DFT results

1. Li2 P1 Rb1 S3 Se1 [Cm, No. 8]: DFT (PBEsol) longitudinal wave velocity of the polycrystalline aggregate 4.120 km s⁻¹, vt (polycrystal) 2.257 km s⁻¹, ΘD (elastic) 264.9 K
2. NbSbSe4 [P3]: r2SCAN+rVV10 ΔEf -0.60 eV per atom
3. Ga2Al3N5 [C2/m], (100) surface, 9.8 Å film: r2SCAN+D3(BJ)-ATM surface EA 2.51 eV
4. Pd3 Te4 [C2/m, No. 12]: DFT (r2SCAN) incompressibility 78 GPa
5. cubic LiCl(100) on a tetragonal PtS(101) substrate: r2SCAN+rVV10 with HSE06 band edges valence band offset (LiCl relative to PtS) -2.83 eV, conduction band offset (LiCl relative to PtS) 3.50 eV
6. half-Heusler HfRhAs: hybrid DFT (HSE06) highest zone-center phonon frequency of the computed cell 219.2 cm^-1
7. Ti1 V5 [P-1, No. 2], (111) face: DFT (r2SCAN) γ_surf 2.27 J m⁻²
8. hexagonal NiSb(10-11)/hexagonal WS2(0001): r2SCAN+rVV10 shortest distance across the interface 2.13 angstrom, interface dipole potential -0.23 eV
9. Cl3 Gd1 [P63/m, No. 176]: DFT (r2SCAN) linear pressure coefficient of Eg 77.5 meV/GPa, calculated ∂Eg/∂(ln V) -2.66 eV, calculated rate of change of the minimum vertical gap with the natural logarithm of volume -2.68 eV, log-log slope of magnetic moment versus volume 0.00, bulk modulus 34.3 GPa
10. Zn2PI [I-42d], (101) surface: r2SCAN+rVV10 γ_surf 0.48 J m⁻²
11. C1 Ge5 Si1 Sn1 [Cm, No. 8]: GFN1-xTB (tight binding) average volume per atom 21.5 Å³ per atom
12. MnFe2IrB2 [I41md]: DFT (r2SCAN) (remark: not an altermagnet, but too close in energy to one to be ranked) transport spin polarization for the optimal current direction 0.00 %, maximum altermagnetic spin splitting 0.00 eV, average altermagnetic spin splitting 0.000 eV